Crystal & Symmetry & Functional & Result \\
\hline
Mg14MnO16Zn & P4/mmm & r2SCAN+U & unit cell volume 302.4 Å³; number of atoms in the cell 32; volume per atom 9.450 Å³ \\
MnPtGe & P-62m & r2SCAN meta-GGA & unit cell volume (9 atoms) 140.7 Å³; volume per atom 15.63 Å³ \\